- Pt2RhIn (I-4m2): r2SCAN meta-GGA wavelength (dip in reflectance) 720 nm, reflectance (dip in reflectance) 58 %
- Pd3Ga2S2 (R-3m): r2SCAN meta-GGA wavelength (dip in reflectance) 420 nm, reflectance (dip in reflectance) 34 %
- Ca3Pt4Ga4 (I-43m): r2SCAN meta-GGA wavelength (dip in reflectance) 470 nm, reflectance (dip in reflectance) 35 %
- NiGa3 (Pnma): r2SCAN meta-GGA wavelength (dip in reflectance) 420 nm, reflectance (dip in reflectance) 59 %
- ordered Ag3In0.25Al0.75 (P4/mmm): r2SCAN meta-GGA wavelength (dip in reflectance) 690 nm, reflectance (dip in reflectance) 77 %
- CaLaAl2Si2 (P-3m1): r2SCAN meta-GGA wavelength (dip in reflectance) 520 nm, reflectance (dip in reflectance) 37 %
- NaZnSb (P4/nmm): r2SCAN meta-GGA wavelength (dip in reflectance) 420 nm, reflectance (dip in reflectance) 45 %
- La6RuAg5 (Cmmm): r2SCAN meta-GGA wavelength (dip in reflectance) 620 nm, reflectance (dip in reflectance) 51 %